Calculated properties

rhombohedral LaAg₂Zn [R3̄m, rhombohedral], at the lattice parameters of SrAg₂Zn
functional: PBEsol
in-plane ρλ product: 9.793 10⁻¹⁶ Ω m²
ρλ along the c-axis: 20.33 10⁻¹⁶ Ω m²

ZnSnO glass (atomic ratio Zn:Sn:O = 20:20:60), Cu at an interstitial site, site-averaged
functional: HSE06
remark: this method missed its lab check; a learned potential made the glass; only 3 of 6 sites gave a value; often inside a band
vertical trap level above the valence band edge for q = +2 → +3: -0.63 eV
+2 → +3 charge transition level below the conduction band bottom, atoms fixed in the relaxed structure of charge state +2: 3.15 eV

monoclinic Cu₂ZnSiTeSe₃ [Cm, monoclinic]
functional: HSE06 + spin-orbit coupling
Seebeck coefficient S (undoped, DOS scattering, 900 K): -676 μV K⁻¹

trigonal Sn₂Sb₂Se₅ [P3̄m1, trigonal]
functional: r2SCAN+rVV10
calculated minimum direct band gap: 0.28 eV
calculated Eg (with SOC): 0.16 eV